Within r2SCAN+SOC, B4NbTa2 (space group Immm) is found to have a volume of the unit cell of 144.9 Å³, a number of atoms in the cell of 14 and a volume per atom of 10.35 Å³. AuMoTi2 (space group Fm-3m) was studied in PBEsol+SOC, where its volume of the conventional unit cell (Z = 4) equals 249.4 Å³ and its volume per atom equals 15.59 Å³. GaIn2Sb3 (space group Imm2) was studied in PBEsol+D3, where its unit cell volume (Z = 2) equals 389.0 Å³. sodium bisulfate (space group P2_1/c) was studied in r2SCAN, where its unit cell volume (Z = 4) equals 324.4 Å³. Al2GaN5Y2 (space group R3m) was studied in PET-OMAD-S (machine-learned potential), where its conventional cell volume (hexagonal axes) equals 404.7 Å³ and its number of formula units Z equals 3. Within MACE-MPA-0 (machine-learned potential), Au3Zr (space group Pmmn) is found to have a volume of the unit cell of 149.1 Å³ and a number of formula units Z of 2. Ca3SiO (space group Pm-3m) was studied in r2SCAN+rVV10, where its cell volume (5 atoms) equals 102.6 Å³ and its volume per atom equals 20.52 Å³. Within HISS, Hf3Sn2TiZr2 (space group Fmmm) is found to have a volume of the unit cell of 682.0 Å³ and a number of formula units Z of 4. Within r2SCAN+rVV10, Br2CsK (space group R-3m) is found to have a unit cell volume (hexagonal axes) of 487.0 Å³, a number of formula units Z of 3 and a volume per atom of 40.59 Å³. Within PBEsol, Ca2SnSb (space group Amm2) is found to have a volume of the conventional unit cell (Z = 2) of 231.3 Å³ and a volume per atom of 28.91 Å³. Ca3CuOsO6 (space group R-3c) was studied in r2SCAN+U, where its unit cell volume (hexagonal axes, 66 atoms) equals 813.8 Å³. F3Li2MnO (space group C2/m) was studied in r2SCAN+U, where its unit cell volume equals 286.2 Å³ and its number of atoms in the cell equals 28.